orthorhombic KCuNiO2 (Cmcm); PBE+U; unit-cell volume (20 atoms): 297.2 Å³; volume per atom: 14.86 Å³
trigonal Ni7Sb2As6 (P-3m1); DFT-r2SCAN; unit cell volume (Z = 1): 233.2 Å³